Calculated properties

| Crystal | Space group | Case | Functional | Remark | ε(-1/+1) − Ev [eV] | Ec − ε(-1/+1) [eV] |
|---|---|---|---|---|---|---|
| BaLaAgSe2S | Cmcm | Ag vacancy | r²SCAN+rVV10 with HSE06 band edges | further charges may be stable | 0.43 | 1.88 |